Computed values

compound  space group  case  method  remark  result
Se1 V2  P4/nmm  -  r²SCAN+rVV10  -  calculated energy band gap 0.00 eV
Ba1 Cu8 P4 (100)  P-1  15.1 Å film  DFT-HSE06  -  electronic DOS in a window of about ±0.2 eV centered on the Fermi energy 0.228 states/eV per atom
Cu1 Sn4 V1  P4/mcc  -  DFT-r2SCAN  -  magnitude of C_Q(Cu) 7.50 MHz; highest Cu NQR frequency 3.75 MHz; main component V_zz of the EFG tensor at Sn -15.9 ×10²¹ V/m²; Sn-site field-gradient asymmetry parameter 0.45
Zr2VRu5B2  P4/mbm  -  DFT-r2SCAN  -  mean Bader charge on zirconium atoms 1.70 e; mean Bader charge on vanadium atoms 1.11 e; mean Bader charge on ruthenium atoms -0.75 e; mean Bader charge on boron atoms -0.38 e
H1 Na3 Te1  P6_3/mmc  antimony-on-tellurium substitution, 1 in 6  DFT-r2SCAN  -  calculated widest gap in the density of states around E_F 2.426 eV; calculated highest occupied to lowest unoccupied eigenvalue gap 0.000 eV
C1 Sb1 Ti6  R-3  -  MACE-MPA-0 (machine-learned potential)  -  volume per atom 16.1 Å3/atom
Cl8 K1 La1 Pb2  Pmmm  -  r²SCAN+rVV10  -  main component V_zz of the EFG tensor at La 3.38 ×10²¹ V/m²; La-site field-gradient asymmetry parameter 0.12; magnitude of C_Q(La) 16.8 MHz; highest La NQR frequency 3.60 MHz
Ga2 Ni5 Sn1  I4/mmm  119Sn Mössbauer resonance  DFT-r2SCAN  -  Sn IS vs. CaSnO3 or SnO2 1.36 mm/s; quadrupole splitting ΔE_Q of Sn -0.17 mm/s; main component V_zz of the EFG tensor at Sn 2.11 ×10²¹ V/m²; Sn-site field-gradient asymmetry parameter 0.00
Sc2GeSe4  C2/m  -  DFT-HSE06  -  calculated energy band gap 1.06 eV
Cl4 F2 Hf1 Rb2  C2/m  -  DFT-HSE06  -  calculated smallest direct gap 5.71 eV; calculated E_gap with SO coupling 5.68 eV; calculated smallest same-k valence-to-conduction gap with SOC 5.71 eV
silver zinc phosphate (AgZnPO4)  P2_1  missing oxygen atom, site 2a at 0.23 0.17 0.68  r²SCAN with HSE06 band edges  further charges may be stable  ε(2+/0) − E_v 1.49 eV; E_c − ε(2+/0) 2.41 eV
B1 Ge1 Li1 O4  I-4  mobile holes (h⁺)  r²SCAN+SOC  -  thermoelectric power at 300 K and a carrier density of 1e+18 cm⁻³ 829 uV/K; thermoelectric power at 300 K and a carrier density of 1e+19 cm⁻³ 631 uV/K; thermoelectric power at 300 K and a carrier density of 1e+20 cm⁻³ 432 uV/K; thermoelectric power at 300 K and a carrier density of 1e+21 cm⁻³ 236 uV/K
N1 Ni2 Sc6  P2_1/c  -  DFT-r2SCAN  -  ρλ product along the least favorable axis 34.4 ×10⁻¹⁶ Ω m²
Cd1 Sn1 Te4 Tl2  I-42m  -  r²SCAN+rVV10 and r²SCAN  signs depend on the cell's orientation  piezoelectric charge coefficient d14 11.0 pC/N; piezoelectric charge coefficient d36 14.6 pC/N
Br1 H3 S1  R3m  +1.5% uniaxial strain along [1-100]  PET-OMat-S+D3(BJ) (machine-learned potential)  -  frequency of the lowest Γ-point optical mode (negative values denote imaginary frequencies) 117.9 cm-1
As1 Mg3 Rh3  R-3m  -  DFT-r2SCAN  -  elastic stiffness constant C11 218 GPa; elastic stiffness constant C12 95.6 GPa; elastic stiffness constant C13 76.4 GPa; elastic stiffness constant C33 183 GPa; elastic stiffness constant C44 51.9 GPa; elastic stiffness constant C14 5.4 GPa
O8 Pd3 Sr2  R-3m  at 300 K  DFT-r2SCAN  -  lattice thermal conductivity along the a axis within a single 100 nm grain 12 W/m-K; κ_L ∥ b (within one 100 nm grain) 12 W/m-K; lattice thermal conductivity along the c axis within a single 100 nm grain 7.2 W/m-K
Ba4 Bi2 O1  P2_1/m  -  HSE06+SOC  -  undoped σ/τ along the least conducting axis at 300 K 5e-06 ×10¹⁸ per Ω m s; undoped σ/τ along the least conducting axis at 600 K 0.0054 ×10¹⁸ per Ω m s; undoped σ/τ along the least conducting axis at 900 K 0.073 ×10¹⁸ per Ω m s
Mn1 Te2 Ti6  P-62m  -  DFT-r2SCAN  -  ratio of absorption cross-section to particle volume for a small sphere suspended in water at wavelengths of 400 to 700 nm 13 μm²/μm³; ratio of absorption cross-section to particle volume for a small sphere suspended in water at wavelengths of 700 to 1350 nm 4.0 μm²/μm³
Ga1 Sn2 Zn1  R3m  -  DFT-r2SCAN  -  ε_2^inter(3 eV) 17; ε_2^inter(5 eV) 3.3
Ag3Fe(AsO4)2  C2/m  -  r²SCAN+U  has imaginary modes  lowest phonon frequency ω_min (imaginary shown as negative) -74 cm-1; high-frequency edge of the phonon DOS 878 cm-1; ω_LO,max at Γ 876 cm-1
Ca1 Rh2 Y1  P4/mmm  -  DFT-r2SCAN  -  ratio of absorption cross-section to particle volume for a small sphere suspended in water at wavelengths of 400 to 700 nm 28 μm²/μm³; ratio of absorption cross-section to particle volume for a small sphere suspended in water at wavelengths of 700 to 1350 nm 5.9 μm²/μm³
Ba2 O9 Ti5  Pmm2  -  r²SCAN+U  -  E above hull 40 meV per atom; theoretical density 5.49 g/cm3
orthorhombic MnFeP (101)  -  MnP termination above Mn  DFT-r2SCAN  -  Mn surface-atom displacement along the outward normal, referenced to the slab center -0.09 Å; P surface-atom displacement along the outward normal, referenced to the slab center 0.04 Å